DFT results

Task: estimate the DFT-r2SCAN result for HfAu4Zn intermetallic (space group F-43m, #216).
Answer: formation enthalpy 0.0 eV per atom

Q: What does DFT-HSE06 give for Rb2In2B2P4O16(OH)2 (space group P-1, #2)?
A: The calculated smallest valence-to-conduction band separation at the same k-point is 6.29 eV and the bandgap calculated with spin–orbit coupling (SOC) is 6.26 eV.

Experimentally, AgInS2 (I-42d) has a density of 5 g/cm³ (chalcopyrite, X-ray).
Task: estimate the DFT-r2SCAN result for tetragonal silver indium sulfide.
Answer: energy above hull (E_hull) 0.0 meV/atom, cohesive energy 3.37 eV per atom and volumetric mass density 4.84 g cm⁻³

Task: estimate the r2SCAN+rVV10 result for Na3PrHo2Se6 (sodium praseodymium holmium selenide) (space group C2/m, #12) (remark: 4f levels left out).
Answer: energy above hull (E_hull) 6 meV/atom and volumetric mass density 5.47 g cm⁻³

Task: estimate the r2SCAN+SOC result for Bi2Se2S (space group Immm) (remark: The undoped crystal's own electrons and holes change the coefficient by 10 μV/K or more up to 10¹⁹ per cm³ at 300 K, up to 10²⁰ at 600 K and up to 10²⁰ at 900 K, and the second set's often at heavier doping and lower temperature too. Those values, of which some even have their sign reversed, hang on the gap, and on giving electrons and holes the same relaxation time. r2SCAN usually makes a gap too narrow. HSE06 gives these bands a gap of 0.10 eV).
Answer: undoped thermopower at 300 K with ∇T along c 10 μV/K and undoped thermopower at 600 K with ∇T along c 3 μV/K

Q: What does DFT-r2SCAN give for AgHf4S8 (space group F-43m)?
A: The CIELAB lightness L* is 59, the color coordinate a* is 2, the CIELAB b* is -14 and the CIELAB chroma C* is 14.

When Ni(OH)Cl (C19 type, hexagonal 6-layer cell, R-3m) is measured, the density is 3.55 g/cm³ (X-ray density).
Q: What does r2SCAN+U+rVV10 give for Ni(OH)Cl (space group R3m, #160)?
A: The energy above hull (E_hull) is 42 meV/atom and the volumetric mass density is 3.81 g cm⁻³.

Q: What does DFT-r2SCAN give for CuAs2Te (space group C2/m)?
A: The compression modulus is 66 GPa.

Task: estimate the DFT-r2SCAN result for TiNi2Rh intermetallic (space group P4/mmm, #123).
Answer: real dielectric function ε_1(633 nm) 14 and imaginary relative permittivity (2nk) at 633 nm 57

Task: estimate the DFT-r2SCAN result for LaRh3Sn2 intermetallic (space group P6mm, #183).
Answer: compression modulus 129 GPa

Q: What does r2SCAN with HSE06 band edges give for an interstitial hydrogen atom in Ca4Ta2O9 (calcium tantalum oxide) (space group P21/c, #14)?
A: The trap level E_t − E_v (+/-) is 4.24 eV and the trap depth E_c − E_t (+/-) is 1.34 eV.

Q: What does DFT-r2SCAN give for Y3Mg3AgZn2 (space group P-62m)?
A: The electric field gradient V_zz at Ag is 2.21 ×10²¹ V/m², the η_Q(Ag) is 0.00, the electric field gradient V_zz at Zn is 1.32 ×10²¹ V/m², the η_Q(Zn) is 0.00, the absolute value of the nuclear quadrupole coupling constant of zinc is 3.89 MHz and the highest Zn NQR frequency is 1.17 MHz.

Task: estimate the rSCAN result for VPtAl intermetallic (space group F-43m, #216) (on the lattice of TaPtAl).
Answer: calculated bandgap energy 0.3 eV

Task: estimate the DFT-r2SCAN result for AgAu4Sn intermetallic (space group C2/m, #12).
Answer: number of 4d electrons per silver atom in filled states 9.9, E_F-referenced center of mass of the occupied Ag 4d partial DOS -4.76 eV, number of 5d electrons per gold atom in filled states 9.7, E_F-referenced center of mass of the occupied Au 5d partial DOS -4.53 eV, number of 5s electrons per tin atom in filled states 1.7 and E_F-referenced center of mass of the occupied Sn 5s partial DOS -7.33 eV

Q: What does r2SCAN+SOC give for electrons as charge carriers in TiSnO4 (titanium tin oxide) (space group Cmmm, #65)?
A: The Seebeck coefficient at 900 K and a carrier concentration of 1e+18 cm⁻³ is -616 μV/K, the Seebeck coefficient at 900 K and a carrier concentration of 1e+19 cm⁻³ is -418 μV/K, the Seebeck coefficient at 900 K and a carrier concentration of 1e+20 cm⁻³ is -230 μV/K and the Seebeck coefficient at 900 K and a carrier concentration of 1e+21 cm⁻³ is -96 μV/K.

Q: What does DFT-PBEsol give for BeAg2TiSe4 (beryllium silver titanium selenide) (space group I-4, #82)?
A: The total (electronic + ionic) dielectric constant is 14.

Task: estimate the DFT-r2SCAN result for Pd7GaP2Te2 (space group I4/mmm, #139).
Answer: unscreened Drude plasma frequency ħω_p 4.85 eV, smallest principal value of unscreened ħω_p 1.64 eV, first (lowest) plasmon energy 16.37 eV, localized surface plasmon resonance quality factor −ε_1/ε_2 at 633 nm 0.48, solar absorptance α_s (opaque) 33 % and T_vis of a 10 nm film 20 %

Q: What does r2SCAN+U+rVV10 give for ZnMn5Cl12 (zinc manganese chloride) (space group C2/m, #12)?
A: The energy above hull (E_hull) is 5 meV/atom and the volumetric mass density is 3.14 g cm⁻³.

Q: What does DFT-r2SCAN give for Ta3MoGa2C2 (tantalum molybdenum gallium carbide) (space group P3m1, #156)?
A: The calculated bandgap energy is 0.0 eV.

Q: What does r2SCAN+rVV10 give for CsAuI2Br (space group I4/mmm, #139)?
A: The compression modulus is 18 GPa.

Q: What does r2SCAN+rVV10 give for amorphous Zn–Si–Ga–O (19 at.% Zn, 12.4 at.% Si, 9.9 at.% Ga and 58.7 at.% O) (remark: a learned potential made the glass; this method failed its lab check; its conductivities tend to be low)?
A: The Allen-Feldman thermal conductivity at 100 K is 0.415 W m-1 K-1, the Allen-Feldman thermal conductivity at 150 K is 0.533 W m-1 K-1, the Allen-Feldman thermal conductivity at 200 K is 0.608 W m-1 K-1, the Allen-Feldman thermal conductivity at 250 K is 0.658 W m-1 K-1, the Allen-Feldman thermal conductivity at 400 K is 0.741 W m-1 K-1 and the Allen-Feldman thermal conductivity at 500 K is 0.769 W m-1 K-1.

Task: estimate the DFT-r2SCAN result for low-temperature phase manganese bismuth.
Answer: optical reflectivity R at 450 nm 53 %, optical reflectivity R at 550 nm 52 %, optical reflectivity R at 633 nm 48 % and optical reflectivity R at 650 nm 49 %

Q: What does SOGGA give for Ag4Cu intermetallic (space group Cmcm, #63) (remark: doubtful: it includes the strain energy of another functional's geometry)?
A: The formation enthalpy is 0.1 eV per atom.

Task: estimate the r2SCAN+rVV10 result for amorphous Hf–Zr–O (28.3 at.% Hf, 5 at.% Zr and 66.7 at.% O) (remark: a learned potential made the glass).
Answer: specific mass 8.95 g cm⁻³

Task: estimate the DFT-r2SCAN result for ZrTaSb (zirconium tantalum antimonide) (space group I4/mmm, #139).
Answer: average volume per atom 21 A^3/atom

Q: What does DFT-HSE06 give for C21H14BrClN2 (space group P-1, #2)?
A: The calculated bandgap energy is 4.0 eV.

Task: estimate the DFT-r2SCAN result for ErRhGe (erbium rhodium germanide) (space group Pnma, #62).
Answer: electric field gradient V_zz at Rh 5.30 ×10²¹ V/m², η_Q(Rh) 0.48, electric field gradient V_zz at Ge 3.71 ×10²¹ V/m², η_Q(Ge) 0.51, absolute value of the nuclear quadrupole coupling constant of germanium 17.6 MHz and highest Ge NQR frequency 2.86 MHz

Task: estimate the DFT-r2SCAN result for ZnInAlTe2Se2 (space group P1) (remark: signs depend on the cell's orientation).
Answer: NLO coefficient d13 -4.15 pm/V, NLO coefficient d33 2.72 pm/V, NLO coefficient d16 -1.88 pm/V and NLO coefficient d12 1.71 pm/V

Task: estimate the DFT-r2SCAN result for Ca5Al6O14 (space group Cmc21) (at 600 K).
Answer: 50% quantile of the κ_L-weighted phonon frequency distribution for a 100 nm grain size 76 1/cm and 90% quantile of the κ_L-weighted phonon frequency distribution for a 100 nm grain size 427 1/cm

When SiO2 (amorphous, fused silica) at ambient pressure is measured, the band gap is 9.0 eV (298 K).
Task: estimate the r2SCAN0 result for silica (SiO2) (space group Ama2, #40) (at 16 GPa).
Answer: calculated bandgap energy 9.5 eV

Task: estimate the r2SCAN+SOC result for CdZn4Se4S (space group Imm2).
Answer: intrinsic thermopower at 900 K with a scattering rate proportional to the density of states -923 μV/K

Task: estimate the DFT-PBEsol result for Ca2ScTaO6 (calcium scandium tantalum oxide) (space group I4/m, #87) (remark: doubtful).
Answer: average electron effective mass 0.90 m_0